CaCuSb [P6_3/mmc], on the lattice of CaCuAs / HISS / lowest Γ-point phonon frequency excluding acoustic modes (imaginary reported as negative) 26.27 cm-1
Ga2Hf4N(1 1 2) [P4/mmm] / r2SCAN meta-GGA / vacuum work function 3.5 eV
Cu2HfY [P4/mmm] / DFT (PBEsol) / V/N 18 A^3/atom
CuGdSe3Sr [Pnma] / r2SCAN+rVV10 / largest sphere-integrated spin magnetic moment 6.98 μ_B / stabilization energy of the best altermagnetic state over the best competing magnetic state 0.0 meV per magnetic atom
CsO4PtRb2 [Immm] / r2SCAN meta-GGA / electron effective mass m* 23.00 m_0
CHfTeZr [R3m] / r2SCAN meta-GGA / bulk resistivity times mean free path along the axis where the product is largest 57.1 ×10⁻¹⁶ Ω m²
BiCa2O6Sb [R-3] / r2SCAN meta-GGA / m_h (∥ ab) 2.2 m_0 / hole effective mass along the c axis 1.9 m_0
Mg4O7Zn3 [R-3m], R-3m order with 43% unlike pairs / DFT (PBEsol) / relative energy vs. the R-3m ordering with 14% heteroatomic pairs -2.728 meV/atom
MnO8Pt3, Cr_Pt in a sheet, 1 in 9 / r2SCAN+rVV10 / total spin magnetic moment of the cell 11 μ_B / largest single-site spin moment (m_max) 2.769 μ_B
CaCuO2 [P4/mmm], +0.8% biaxial strain in the (110) plane / DFT (PBEsol) / N(E) within ~0.2 eV of E_F 0.176 states/eV per atom / mean carrier speed at the Fermi energy 6.706 10⁵ m/s / orientationally averaged unscreened plasma frequency 4.329 eV / ρ_0λ averaged over transport directions 18.44 10⁻¹⁶ Ω m² / strain energy per atom 1.236 meV/atom / average of the two in-plane principal stresses (tension taken as positive) 2.134 GPa
CsH4O5Sb [P-1] / r2SCAN meta-GGA / E(VB) − E(VB−1) 0.01 eV
Ti2V2W2Zn [I4/mmm] / DFT-LDA / mass density 10.48 g/cm^3 / energy above the lowest-energy combination of other phases 35 meV/atom / total density of states (TDOS) at E_F 1.09 per eV per atom
monoclinic hafnium oxide, N_i-Nb_Hf complex / PBE0 (remark: Nb_Hf–N_i(-3) can rearrange into a lower defect; Nb_Hf–N_i can rearrange into a lower defect) / trap level E_t − E_v (4-/3-) 5.49 eV
C6H8Br4Hg2N2 [P-1] / r2SCAN+D4 / m_h* (harmonic average over directions) 1.206 m_0
β-AlInxGa1−xO3 (x = 0.5)/β-Al0.25In0.5Ga1.25O3 heterojunction (substrate: β-Ga2O3(010)) / a dielectric-dependent hybrid with spin–orbit coupling (remark: this method failed a lab check: barrier for holes) / valence band discontinuity ΔE_v (positive if higher in the first layer) -0.194 eV
MgZr3N [Pm-3m] / WC / N(E) within ~0.2 eV of E_F 0.482 states/eV per atom